Computed values

Compound; Symmetry; Method; Result
orthorhombic AuAl2TiS5; Pmmm, No. 47; r2SCAN+rVV10; conventional cell volume (Z = 1) 187.9 Å³
tetragonal Na3NbO8; I-42m, No. 121; vdW-DF3-opt2; cell volume V (Z = 2) 296.0 Å³
monoclinic ordered Sn0.5Si3.5C; Cm, No. 8; r2SCAN; "volume of the unit cell 345.9 Å³; number of atoms in the cell 20"
ZnPaCl6; C2/m; r2SCAN+rVV10; "unit cell volume 417.8 Å³; number of formula units Z 2"
monoclinic ordered Hf0.5Ti0.5Ge; P2/m, No. 10; r2SCAN+SOC; "unit cell volume 69.34 Å³; number of atoms in the cell 4"
orthorhombic Mg23ZnSb4As4N8; Pmm2, No. 25; r2SCAN; "cell volume 623.6 Å³; number of formula units Z 1; volume per atom 15.59 Å³"
rhombohedral NaLuO2; R-3m, No. 166; HSE06; unit cell volume (hexagonal axes, Z = 3) 158.6 Å³
orthorhombic TiVO4; Pnc2, No. 30; HSE06; "unit cell volume 117.9 Å³; number of atoms in the cell 12"
orthorhombic Y6Cu2Al; Immm, No. 71; r2SCAN; unit cell volume (Z = 4) 938.9 Å³
ZrIr2SSe5; Cm; optPBE-vdW; "volume of the conventional unit cell 406.2 Å³; number of formula units Z 2"
CaPtAl3; I4mm; r2SCAN; "volume of the unit cell (10 atoms) 196.2 Å³; volume per atom 19.62 Å³"
tetragonal Sc5SiSe4; I4/m, No. 87; PBEsol; volume of the conventional unit cell (20 atoms) 395.3 Å³
trigonal ordered HgS0.75Se0.25; P3m1, No. 156; PBEsol; volume of the unit cell (8 atoms) 210.9 Å³
orthorhombic Nb2RuIrO8; Imm2, No. 44; r2SCAN; "cell volume 271.4 Å³; number of atoms in the cell 24"
Cr3Si-type Mo3Os; -; PBEsol; "unit cell volume 120.7 Å³; number of atoms in the cell 8"
rhombohedral CdSnO3; R32, No. 155; PET-MAD-S 1.6+D3(BJ) (machine-learned potential); conventional cell volume (hexagonal axes, 30 atoms) 383.6 Å³
cubic Ta3Ru; Pm-3n, No. 223; r2SCAN; cell volume V (Z = 2) 135.4 Å³
trigonal PtMoTe4; P-3m1, No. 164; rev-vdW-DF2; "unit cell volume 153.4 Å³; number of atoms in the cell 6"
L12 Pd3Sn; Pm-3m; r2SCAN; unit-cell volume (4 atoms) 64.08 Å³
cubic MgHfIrTl; F-43m, No. 216; r2SCAN; "unit-cell volume (Z = 4) 288.8 Å³; volume per atom 18.05 Å³"
monoclinic Ba2CaCdTi2Se8; Pm, No. 6; PET-OMat-S+D3(BJ) (machine-learned potential); volume of the conventional unit cell (Z = 1) 388.2 Å³
rhombohedral La2S3; R-3c, No. 167; PET-OMAD-S (machine-learned potential); "unit-cell volume (hexagonal axes) 865.1 Å³; number of atoms in the cell 30"
tetragonal Ba2SrNAs; P4/mmm, No. 123; PBEsol; "unit-cell volume 145.0 Å³; number of atoms in the cell 5"
2H-LiTaSe2; -; r2SCAN; conventional cell volume (8 atoms) 144.1 Å³